- ClO4Sb3 (space group P2/c): r²SCAN nearest neighbours (Sb–O) 1.97 Å, nearest neighbours (Sb–Cl) 2.97 Å
- AgCu3Se2 (space group C2/m): r²SCAN interband ε2 (0.5 eV) 3.1, interband ε2 (0.75 eV) 3.7, interband ε2 (1 eV) 5.9, interband ε2 (1.25 eV) 9.5, interband ε2 (1.5 eV) 12, interband ε2 (2 eV) 12